DFT results

With LDA, we obtain for MnBi$_2$Te$_4$ [No. 166] (remark: not the ground state) a total magnetic moment per formula unit of 5.00 μB.

With PBE, we obtain for K$_3$BS$_3$ [No. 11] a magnetic moment of 0.00 μB per formula unit.

With r²SCAN+rVV10, we obtain for Ba8NiCu2 [C2/m] a net magnetic moment of 0.42 μB/formula unit.

With r²SCAN+U, we obtain for manganese(II) selenate [No. 31] a magnetic moment of 0.00 μB/formula unit.